{"formula": "Y₈CAs₃Se₃", "sg": "R3̄m, No. 166", "xc": "r2SCAN+rVV10", "V_zz at the C nucleus [×10²¹ V/m²]": -0.14, "EFG asymmetry parameter η at the C site": 0.00, "V_zz at the As nucleus [×10²¹ V/m²]": -1.68, "EFG asymmetry parameter η at the As site": 0.54, "magnitude of e²qQ/h at the As site [MHz]": 12.6, "position of the highest-frequency peak in the arsenic NQR spectrum [MHz]": 6.61}
{"formula": "AlGeTaO₆", "sg": "P4₂nm, No. 102", "case": "+1% uniaxial strain along [001]", "xc": "r2SCAN", "harmonic mean of the directional hole effective masses [m_0]": 1.599, "strain energy [meV/atom]": 1.258, "uniaxial stress (tension positive) [GPa]": 4.254}
{"formula": "Sc4SeS5", "sg": "Cm", "case": "temperature: 600, bands: hse06, carriers: electrons, doping: 19", "xc": "r2SCAN's bands fitted to HSE06's (with spin-orbit coupling)", "HSE06+SOC band gap of the bands used [eV]": 1.67}
{"formula": "Ag₂ScF₅", "sg": "Immm, No. 71", "case": "at 3 GPa", "xc": "r2SCAN", "lowest optical phonon frequency at Γ (imaginary shown as negative) [1/cm]": 74.90, "mean electronic dielectric constant ε_∞": 2.899, "directionally averaged long-wavelength refractive index": 1.703}